Simulation summary

We ran r2SCAN+rVV10 on triclinic C29H33BNO2P in P1 and found that its hole effective mass along the b axis is 5.8 mₑ.
We ran r2SCAN+rVV10 on VF5 in Pnma and found that its hole effective mass along the b axis is 14 mₑ and its a-axis hole effective mass is 47 mₑ.
We ran r2SCAN+rVV10 on monoclinic Zn3SbBr3 in Pm and found that its hole effective mass along the b axis is 0.12 mₑ, its hole effective mass at 18° from [10−1] is 1.9 mₑ and its hole effective mass at 19° from [101] is 2.2 mₑ.
When monoclinic Na2Y2B2TeO10 in P21/c is calculated with r²SCAN, the hole eff. mass (3° from a) is 7.5 mₑ, the hole effective mass along the b axis is 27 mₑ and the m* of holes at 3° from the normal to (001) is 37 mₑ.
When orthorhombic KMnVS3 in Cmcm is calculated with r²SCAN, the hole effective mass along the c axis is 0.18 mₑ and the a-axis hole effective mass is 0.45 mₑ.
We ran r2SCAN+rVV10 on Eu2TeBr2 in R-3m and found that its in-plane (ab) hole effective mass is 4.5 mₑ.
When rhombohedral Cs4Sm3TmSe8 in R-3m is calculated with r2SCAN+rVV10, the in-plane (ab) hole effective mass is 0.53 mₑ and the hole effective mass along the c axis is 3.6 mₑ.
When Cu2U3Se7 in P63 is calculated with r²SCAN, the in-plane (ab) hole effective mass is 1.2 mₑ and the hole effective mass along the c axis is 0.52 mₑ.